First-principles data

1. CsCl-type ScZn: DFT (r2SCAN) unit-cell volume 37.06 Å³, number of atoms in the cell 2
2. Ba4Sn3O10 (I4/mmm): DFT (r2SCAN) volume of the conventional unit cell (34 atoms) 512.0 Å³
3. zinc blende MgTe: MACE-MPA-0 (machine-learned potential) volume of the unit cell (8 atoms) 273.2 Å³
4. I4 Na2 Sr1 (Cmmm, #65): r2SCAN+rVV10 unit-cell volume (14 atoms) 536.1 Å³
5. Au2 Mo1 S4 (P-1, #2): r2SCAN+rVV10 unit cell volume (70 atoms) 1444 Å³, volume per atom 20.63 Å³
6. Ag5 In1 Y12 (Immm, #71): DFT (r2SCAN) cell volume V (36 atoms) 1006 Å³
7. ErBe13 (Fm-3c): DFT (r2SCAN) unit-cell volume 1046 Å³, number of atoms in the cell 112
8. Ni4IrPdGe2 (P-4m2): HSE03 conventional cell volume 98.15 Å³, number of formula units Z 1, volume per atom 12.27 Å³
9. Pr3Mg4Tl4 (Immm): DFT (r2SCAN) unit-cell volume (22 atoms) 584.3 Å³
10. cinnabar-type HgO: PBE+D3(BJ) volume of the unit cell (Z = 3) 101.6 Å³
11. Al1 Cu1 Te2 (P3m1, #156): MACE-MPA-0 (machine-learned potential) unit cell volume 112.7 Å³, number of atoms in the cell 4
12. body-centered cubic Mo: DFT (PBEsol) unit cell volume (2 atoms) 30.61 Å³
13. cubic perovskite RbCaH3: MS-PBEl cell volume (Z = 1) 98.01 Å³
14. TiPdSi (P-6m2): DFT (LDA) volume of the conventional unit cell (3 atoms) 42.31 Å³
15. As3 Ga4 P1 (Pmm2, #25): PET-MAD-S 1.6 (machine-learned potential) unit cell volume 177.2 Å³, number of formula units Z 1
16. Ga1 In2 P3 (R3, #146): DFT (r2SCAN) volume of the conventional unit cell (hexagonal axes) 857.9 Å³, number of formula units Z 6
17. Ag2 Br6 Sn1 (P-31m, #162): r2SCAN+rVV10 volume of the unit cell 262.6 Å³, number of atoms in the cell 9, volume per atom 29.18 Å³
18. Lu1 Rh2 Sc1 Te2 (P-4m2, #115): MS2 unit-cell volume (6 atoms) 125.4 Å³
19. TaMoRu3Co3 (P4mm): MACE-MPA-0 (machine-learned potential) volume of the conventional unit cell (Z = 1) 106.9 Å³
20. Al1 Co2 Ga1 (P4/mmm, #123): vdW-DF-cx volume of the unit cell (4 atoms) 45.61 Å³
21. Co3 Mo3 Ta2 (Amm2, #38): EAM (force field) unit-cell volume (Z = 2) 234.4 Å³, volume per atom 14.65 Å³
22. Ag3 Al2 F9 (R-3c, #167): DFT (r2SCAN) volume of the conventional unit cell (hexagonal axes, 84 atoms) 1017 Å³, volume per atom 12.11 Å³
23. C1 Si3 Ta8 (P422, #89): DFT (r2SCAN) cell volume (12 atoms) 183.1 Å³
24. FeCo4Pd2Pt3 (Pmm2): DFT (PBEsol) unit cell volume (10 atoms) 129.2 Å³, volume per atom 12.92 Å³
25. Pt5 W1 (P-62m, #189): HSE12s unit cell volume (6 atoms) 90.06 Å³
26. Ag2 Ga2 S3 Se1 (C2, #5): hybrid DFT (HSE06) unit-cell volume 361.0 Å³, number of atoms in the cell 16, volume per atom 22.56 Å³
27. Cr1 Mo5 Ta6 (Immm, #71): DFT (PBEsol) volume of the conventional unit cell 384.4 Å³, number of formula units Z 2, volume per atom 16.02 Å³
28. Na1 Se6 Ta2 (C2/m, #12): DFT (r2SCAN) unit cell volume 902.5 Å³, number of atoms in the cell 36
29. Au3 In1 Sb1 (Pmmn, #59): DFT (r2SCAN) unit cell volume 214.4 Å³, number of atoms in the cell 10
30. Li2 P1 Pt1 (F-43m, #216): DFT (PBEsol) cell volume 195.4 Å³, number of formula units Z 4, volume per atom 12.21 Å³
31. Nb2 Ta7 (P-3m1, #164): DFT (r2SCAN) conventional cell volume 162.5 Å³, number of formula units Z 1
32. C1 Ge1 V2 (P63/mmc, #194): SCAN unit-cell volume 92.72 Å³, number of atoms in the cell 8, volume per atom 11.59 Å³